Calculated properties

monoclinic Cu$_2$Pd$_2$ZrHf$_2$As$_4$ (Pm, no. 6) | r2SCAN | states at the Fermi level: 0.37 per eV per atom
rhombohedral Ti$_5$C$_4$N (R$\bar{3}$m, no. 166) | r2SCAN | mean Bader charge (Ti): 1.81 e | mean Bader charge (C): -1.83 e | mean Bader charge (N): -1.74 e
tetragonal Nb$_2$HfSi$_2$ (P4/mbm, no. 127) | r2SCAN | quadrupole coupling size (Nb): 14.4 MHz | highest NQR line (Nb): 2.24 MHz | field gradient Vzz (Si): -1.37 ×10²¹ V/m² | field gradient's asymmetry (Si): 0.82
monoclinic SnLa$_4$PTe$_2$ (P2/m, no. 10) | r2SCAN+rVV10 | colour CIELAB (L*): 63 | colour CIELAB (a*): -3 | colour CIELAB (b*): -3 | colour CIELAB (C*): 4
SrRhGeSi2 (I4mm) | r2SCAN | bulk modulus: 99 GPa
triclinic Au$_2$IrLa$_8$C (P$\bar{1}$, no. 2) | r2SCAN | net spin moment (with spin-orbit coupling): 0.96 μB per formula unit
trigonal Al$_3$Nb$_3$Si$_2$C$_4$ (P$\bar{3}$m1, no. 164) | PBEsol | lowest optical phonon at the zone centre (negative if imaginary): 39.72 cm⁻¹
monoclinic Sr$_2$O$_2$H$_2$IBr (Cm, no. 8) | r2SCAN shifted to the HSE06 gap | refractive index at long wavelengths: 1.74 | electronic permittivity: 3.04 | refractive index at 589 nm: 1.78 | birefringence at long wavelengths: 0.017 | birefringence at 589 nm: 0.018 | Abbe number: 34
tetragonal ordered SrPt$_2$Sb$_{0.5}$As$_{1.5}$ (P$\bar{4}$m2, no. 115) | r2SCAN | resistivity times mean free path along worst axis: 39.3 ×10⁻¹⁶ Ω m²
tetragonal Al$_2$MnTi$_5$ (I4/mmm, no. 139) | r2SCAN | states at the Fermi level per eV per atom of its element (Ti 3d): 0.57 | states at the Fermi level per eV per atom of its element (Mn 3d): 0.55 | states at the Fermi level per eV per atom of its element (Al 3p): 0.11
CdAlSbTe (R3m) | r2SCAN+rVV10 | electron density of states mass: 0.11 m_e | effective density of conduction states at 300 K: 8.6e+17 per cm³ | distance to the next conduction band: 0.38 eV | hole mass: 0.42 m_e | hole density of states mass: 1.0 m_e | effective density of valence states at 300 K: 2.7e+19 per cm³
OsSb$_2$(010)/SiB$_3$(100) stack | r2SCAN+rVV10 with HSE06 band edges | valence offset (film less substrate): 0.42 eV | conduction offset (film less substrate): -0.88 eV
rhombohedral Al$_5$N$_2$AsSb$_2$ (R3m, no. 160) | PBEsol | density of states within about 0.2 eV of the Fermi level: 0.345 states/eV per atom
triclinic Cd(CH$_4$N$_2$S)$_2$(SCN)$_2$·2H$_2$O (P$\bar{1}$, no. 2), conduction electrons | r2SCAN+SOC | Seebeck coefficient at 600 K (doping 1e+18 per cm³): -718 μV/K | Seebeck coefficient at 600 K (doping 1e+19 per cm³): -520 μV/K | Seebeck coefficient at 600 K (doping 1e+20 per cm³): -321 μV/K | Seebeck coefficient at 600 K (doping 1e+21 per cm³): -119 μV/K
orthorhombic Zn$_2$NI (Pnma, no. 62), conduction electrons | HSE06+SOC | highest power factor over relaxation time (300 K): 1.8 ×10¹⁰ W/(m K² s) | highest power factor over relaxation time (600 K): 5.1 ×10¹⁰ W/(m K² s) | highest power factor over relaxation time (900 K): 9.3 ×10¹⁰ W/(m K² s)
cubic CrCo$_3$Se$_4$ (P$\bar{4}$3m, no. 215) | r2SCAN+U and HSE06 | elastic constant (C11): 48.6 GPa | elastic constant (C12): 20.1 GPa | elastic constant (C13): 19.6 GPa | elastic constant (C22): 50.9 GPa | elastic constant (C23): 17.2 GPa | elastic constant (C33): 55.4 GPa